DFT results

crystal & symmetry & case & method & remark & substitutional energy [eV] \\
\hline
monoclinic In6Ga2As5Sb3 & Pm & Sn-for-As substitution (site 3 of 5), 1 out of 10 & DFT-LDA & doubtful: it includes the strain energy of another functional's geometry & 0.8 \\
RuAl2 & Fddd & Fe substituting for Al, 1 in 32 & DFT (PBEsol) & - & 2.1 \\
trigonal titanium disilicide (TiSi2) & P3212 & Ni-for-Si substitution, 1 out of 18 & HSE06 hybrid DFT & - & 1.7 \\
trigonal TiPt4Se5Te5 & P3m1 & Br-for-Te substitution (site 2 of 5), 1 out of 15 & r2SCAN meta-GGA & doubtful: it includes the strain energy of another functional's geometry & 0.3 \\
monoclinic Mg8YAg4 & C2/m & Cd-for-Mg substitution (12-fold site), 1 out of 16 & rev-vdW-DF2 & doubtful: it includes the strain energy of another functional's geometry & -0.1 \\
cubic Ti6Pt7Al16 & Fm-3m & Zr-for-Ti substitution, 1 out of 6 & r2SCAN meta-GGA & - & -0.5 \\
monoclinic TaSn3S4Se4 & Pm & Te-for-Se substitution (site 1 of 3), 1 out of 8 & r2SCAN+D3(BJ)+SOC & doubtful: it includes the strain energy of another functional's geometry & 0.5 \\
alpha-strontium cyanamide & Pnma & Pb-for-Sr substitution, 1 out of 8 & r2SCAN-L & doubtful: it includes the strain energy of another functional's geometry & 3.9 \\
rhombohedral Sr2PtPd3 & R-3m & Ni-for-Pt substitution, 1 out of 4 & BEEF-vdW & doubtful: it includes the strain energy of another functional's geometry & 1.2 \\
orthorhombic La2Zn3Ga4Sn & C222 & Al-for-Ga substitution (site 2 of 3), 1 out of 12 & r2SCAN meta-GGA & - & 0.2 \\
orthorhombic SrCu2O3 & Cmmm & Ru-for-Cu substitution, 1 out of 12 & MACE-MPA-0 (machine-learned potential) & - & 1.0 \\
tetragonal In4SbTe3 & I4/mmm & Se-for-Te substitution (site 2 of 2), 1 out of 12 & OFR2 & doubtful: it includes the strain energy of another functional's geometry & -0.3 \\
cubic ZrCuGa & F-43m & Hf-for-Zr substitution, 1 out of 8 & r2SCAN-L & doubtful: it includes the strain energy of another functional's geometry & 0.2 \\
cubic mercury telluride (HgTe) & F-43m & Mn-for-Hg substitution, 1 out of 16 & r2SCAN+rVV10 & - & -0.8 \\
hexagonal Ta4ZnGaC2 & P-6m2 & Cd-for-Ga substitution, 1 out of 4 & HSE06 hybrid DFT & - & 0.9 \\
delta′-dititanium nitride & - & Y-for-Ti substitution, 1 out of 20 & PET-MAD-S 1.6 (machine-learned potential) & - & 1.7 \\
trigonal In5Ga3Se5S3 & P3m1 & Sb-for-S substitution (site 1 of 3), 1 out of 9 & r2SCAN+D3(BJ)-ATM & - & 1.6 \\
trigonal TaMoSi2C4 & P3m1 & W-for-Mo substitution, 1 out of 4 & SOGGA & - & 0.0 \\
Ti2AlC MAX phase & P63/mmc & Cd substituting for Ti, 1 in 16 & PET-OMat-S (machine-learned potential) & - & 3.7 \\
tetragonal Hf4NiSi & I422 & Pt-for-Ni substitution, 1 out of 4 & r2SCAN+rVV10 & - & -1.3 \\
AlB2-type ScB2 & P6/mmm & Na substituting for Sc, 1 in 8 & DFT (PBEsol) & - & 4.3 \\
tetragonal VCr3 & P4/mmm & Nb-for-vanadium substitution, 1 out of 8 & PET-OMat-S (machine-learned potential) & - & 0.8 \\
trigonal AuCu2InSn4 & P-3m1 & Ni-for-Cu substitution, 1 out of 8 & SCAN & doubtful: it includes the strain energy of another functional's geometry & -0.5 \\
fergusonite YNbO4 & C2/c & Ni substituting for Nb, 1 in 4 & r2SCAN+rVV10 & - & 10.6 \\
monoclinic TaNO & C2/m & Bi-for-Ta substitution (next to 4 N and 2 O), 1 out of 16 & optB88-vdW & doubtful: it includes the strain energy of another functional's geometry & 7.6 \\
trigonal NiCu2Zn3 & P-3m1 & Pt-for-Cu substitution (site 3 of 3), 1 out of 12 & DFT (PBEsol) & doubtful & -0.8 \\
L12 VIr3 & - & Na-for-vanadium substitution, 1 out of 8 & DFT (PBEsol) & - & 3.4 \\
α-tungsten trioxide & P4/nmm & Ga-for-W substitution, 1 out of 8 & MS0 & - & 7.6 \\
cubic NbCoCuIn & F-43m & Ru-for-Co substitution, 1 out of 8 & DFT (PBEsol) & - & 0.2 \\
orthorhombic TiPdSi & Pnma & Pt-for-Pd substitution, 1 out of 8 & GAM & - & -0.5 \\
Pt5S8Se2 & P-3m1 & Sb substituting for Se, 1 in 6 & r2SCAN meta-GGA & doubtful: it includes the strain energy of another functional's geometry & 1.1 \\
Ba2Sc2O5 & Pbam & Cs substituting for Ba, 1 in 8 & HSE06 hybrid DFT & doubtful: it includes the strain energy of another functional's geometry & 5.2 \\